Ba4Sn3O10 (I4/mmm), Sb on Sn's site, site 4e at 0 0 0.14, in the growth that favours it most | r²SCAN with HSE06 band edges (remark: further charges may be stable) | formation energy for EF in the middle of the band gap -1.45 eV
tetragonal BeZnSi2P4 (I-4), O(P), in the growth limit that most favours this defect | r²SCAN with HSE06 band edges | formation energy for EF in the middle of the band gap 2.70 eV
Mg2ZnO3 (Cmc21), Cl on O's site, site 4a at 0 0.33 0.89, in the growth that favours it most | r²SCAN with HSE06 band edges | formation energy for EF in the middle of the band gap 0.39 eV
NaCl-type strontium monoxide, C(O), in the growth limit that most favours this defect | r²SCAN with HSE06 band edges (remark: further charges may be stable) | formation energy for EF in the middle of the band gap 3.16 eV
cubic Sr6TiO8 (Fm-3m), H(i), in the growth limit that most favours this defect | r²SCAN with HSE06 band edges | formation energy for EF in the middle of the band gap -0.05 eV
monoclinic CdGeAsP (Cc), Li(Cd), in the growth limit that most favours this defect | r²SCAN with HSE06 band edges | formation energy for EF in the middle of the band gap 0.47 eV
SrHg2O2Cl2 (P21/c), Cl vacancy, site 4e at 0.46 0.6 0.11, in equilibrium with the phases into which the crystal would decompose | r²SCAN with HSE06 band edges | formation energy for EF in the middle of the band gap 0.03 eV
AgCuCdSnSe4 (I-4), Ag on Cd's site, in the growth that favours it most | r²SCAN+rVV10 with HSE06 band edges | formation energy for EF in the middle of the band gap 0.37 eV